Within DFT-r2SCAN, RhCu4Zn5 (P4/mmm) is found to have a CIELAB lightness of 85, an a* of 4, a CIELAB b* of 9 and a C*ab of 10.
Within DFT-r2SCAN, GaInSiF6 (P3m1) is found to have an ε∞ of 2.86, a refractive index of 1.69, a linear birefringence of 0.045, a below-gap reflectance of 0.066, an electronic part of the polarisability (αel) of 12.6 Å³ per formula unit and a largest ωLO among the polar modes of 775 cm⁻¹.